Compound	Theory	Remark	Result
La0.5Y0.5LuO3/BaZrO3 on La0.5Y0.5LuO3(001)	a dielectric-dependent hybrid with spin–orbit coupling	this method failed a lab check: barrier for electrons	electron barrier from La<sub>0.5</sub>Y<sub>0.5</sub>LuO<sub>3</sub> into BaZrO<sub>3</sub> -1.89 eV
Hg0.25Zn0.1875Mg0.5625Se/Hg0.1875Mg0.8125Se on CdS(001)	HSE06 with spin–orbit coupling	-	electron barrier from Hg<sub>0.25</sub>Zn<sub>0.1875</sub>Mg<sub>0.5625</sub>Se into Hg<sub>0.1875</sub>Mg<sub>0.8125</sub>Se 0.217 eV; hole barrier from Hg<sub>0.25</sub>Zn<sub>0.1875</sub>Mg<sub>0.5625</sub>Se into Hg<sub>0.1875</sub>Mg<sub>0.8125</sub>Se 0.230 eV; calculated E<sub>g</sub>(Hg<sub>0.25</sub>Zn<sub>0.1875</sub>Mg<sub>0.5625</sub>Se) 2.003 eV; calculated E<sub>g</sub>(Hg<sub>0.1875</sub>Mg<sub>0.8125</sub>Se) 2.450 eV
AlAs–In<sub>0.3125</sub>Ga<sub>0.6875</sub>As<sub>0.3125</sub>P<sub>0.6875</sub> heterointerface, (001) orientation, at the in-plane lattice constant of GaAs	HSE06 with spin–orbit coupling	-	electron barrier from AlAs into In<sub>0.3125</sub>Ga<sub>0.6875</sub>As<sub>0.3125</sub>P<sub>0.6875</sub> 0.006 eV; hole barrier from AlAs into In<sub>0.3125</sub>Ga<sub>0.6875</sub>As<sub>0.3125</sub>P<sub>0.6875</sub> -0.289 eV; calculated E<sub>g</sub>(AlAs) 1.971 eV; calculated E<sub>g</sub>(In<sub>0.3125</sub>Ga<sub>0.6875</sub>As<sub>0.3125</sub>P<sub>0.6875</sub>) 1.688 eV
Si<sub>0.78125</sub>Ge<sub>0.125</sub>Sn<sub>0.09375</sub>–SiGe (Ge content 53.125%) heterointerface, (001) orientation, at the in-plane lattice constant of Si<sub>0.78125</sub>Ge<sub>0.125</sub>Sn<sub>0.09375</sub>	HSE06 with spin–orbit coupling	-	electron barrier from Si<sub>0.78125</sub>Ge<sub>0.125</sub>Sn<sub>0.09375</sub> into Si<sub>0.46875</sub>Ge<sub>0.53125</sub> 0.161 eV; hole barrier from Si<sub>0.78125</sub>Ge<sub>0.125</sub>Sn<sub>0.09375</sub> into Si<sub>0.46875</sub>Ge<sub>0.53125</sub> -0.0661 eV; calculated E<sub>g</sub>(Si<sub>0.78125</sub>Ge<sub>0.125</sub>Sn<sub>0.09375</sub>) 0.836 eV; calculated E<sub>g</sub>(Si<sub>0.46875</sub>Ge<sub>0.53125</sub>) 0.931 eV
AlGaAs (Al content 6.25%)–Al<sub>0.125</sub>Ga<sub>0.875</sub>As<sub>0.8125</sub>Sb<sub>0.1875</sub> heterointerface, (001) orientation, at the in-plane lattice constant of GaAs	HSE06 with spin–orbit coupling	-	electron barrier from Al<sub>0.0625</sub>Ga<sub>0.9375</sub>As into Al<sub>0.125</sub>Ga<sub>0.875</sub>As<sub>0.8125</sub>Sb<sub>0.1875</sub> 0.0861 eV; hole barrier from Al<sub>0.0625</sub>Ga<sub>0.9375</sub>As into Al<sub>0.125</sub>Ga<sub>0.875</sub>As<sub>0.8125</sub>Sb<sub>0.1875</sub> -0.288 eV; calculated E<sub>g</sub>(Al<sub>0.0625</sub>Ga<sub>0.9375</sub>As) 1.37 eV; calculated E<sub>g</sub>(Al<sub>0.125</sub>Ga<sub>0.875</sub>As<sub>0.8125</sub>Sb<sub>0.1875</sub>) 1.17 eV
CdMgSe (Cd content 93.75%)–ZnTe heterointerface, (001) orientation, at the in-plane lattice constant of GaSb	HSE06 with spin–orbit coupling	-	electron barrier from Cd<sub>0.9375</sub>Mg<sub>0.0625</sub>Se into ZnTe 1.275 eV; hole barrier from Cd<sub>0.9375</sub>Mg<sub>0.0625</sub>Se into ZnTe -0.816 eV; calculated E<sub>g</sub>(Cd<sub>0.9375</sub>Mg<sub>0.0625</sub>Se) 1.500 eV; calculated E<sub>g</sub>(ZnTe) 1.959 eV
AlGaN (Al content 25%)–AlGaN (Al content 37.5%) heterointerface, (10−10) orientation, at the in-plane lattice constant of ZnO	HSE06 with spin–orbit coupling	-	electron barrier from Al<sub>0.25</sub>Ga<sub>0.75</sub>N into Al<sub>0.375</sub>Ga<sub>0.625</sub>N 0.123 eV; calculated E<sub>g</sub>(Al<sub>0.25</sub>Ga<sub>0.75</sub>N) 3.43 eV; calculated E<sub>g</sub>(Al<sub>0.375</sub>Ga<sub>0.625</sub>N) 3.63 eV
Al<sub>0.6875</sub>Ga<sub>0.3125</sub>As<sub>0.6875</sub>P<sub>0.3125</sub>–Zn<sub>0.8125</sub>Mg<sub>0.1875</sub>S<sub>0.25</sub>Se<sub>0.75</sub> heterointerface, (110) orientation, at the in-plane lattice constant of GaAs	HSE06 with spin–orbit coupling	this method failed a lab check: barrier for electrons	electron barrier from Al<sub>0.6875</sub>Ga<sub>0.3125</sub>As<sub>0.6875</sub>P<sub>0.3125</sub> into Zn<sub>0.8125</sub>Mg<sub>0.1875</sub>S<sub>0.25</sub>Se<sub>0.75</sub> -0.219 eV
La<sub>0.5</sub>Bi<sub>0.5</sub>AlO<sub>3</sub>–LaAl<sub>0.75</sub>Sc<sub>0.25</sub>O<sub>3</sub> heterointerface, (001) orientation, at the in-plane lattice constant of NdGaO<sub>3</sub>	a dielectric-dependent hybrid with spin–orbit coupling	this method failed a lab check: barrier for electrons	electron barrier from La<sub>0.5</sub>Bi<sub>0.5</sub>AlO<sub>3</sub> into LaAl<sub>0.75</sub>Sc<sub>0.25</sub>O<sub>3</sub> 1.207 eV
HgCdTe (Hg content 50%)–CdTe heterointerface, (001) orientation, at the in-plane lattice constant of CdTe	HSE06 with spin–orbit coupling	-	electron barrier from Hg<sub>0.5</sub>Cd<sub>0.5</sub>Te into CdTe 0.591 eV; hole barrier from Hg<sub>0.5</sub>Cd<sub>0.5</sub>Te into CdTe 0.250 eV; calculated E<sub>g</sub>(Hg<sub>0.5</sub>Cd<sub>0.5</sub>Te) 0.425 eV; calculated E<sub>g</sub>(CdTe) 1.266 eV
β-Ga2O3/β-Al0.75In0.25GaO3 on β-AlGaO3(010)	a dielectric-dependent hybrid with spin–orbit coupling	-	electron barrier from β-Ga<sub>2</sub>O<sub>3</sub> into β-Al<sub>0.75</sub>In<sub>0.25</sub>GaO<sub>3</sub> 0.515 eV; calculated E<sub>g</sub>(β-Ga<sub>2</sub>O<sub>3</sub>) 5.23 eV; calculated E<sub>g</sub>(β-Al<sub>0.75</sub>In<sub>0.25</sub>GaO<sub>3</sub>) 5.66 eV
GaSb/In0.75Ga0.25As0.375Sb0.625 on GaSb(110)	HSE06 with spin–orbit coupling	-	electron barrier from GaSb into In<sub>0.75</sub>Ga<sub>0.25</sub>As<sub>0.375</sub>Sb<sub>0.625</sub> -0.474 eV; calculated E<sub>g</sub>(GaSb) 0.593 eV